DFT results

Within DFT-r2SCAN, orthorhombic B4NiZr (space group Cmmm) is found to have a ρλ figure of merit along the worst transport axis of 22.2 ×10⁻¹⁶ Ω m².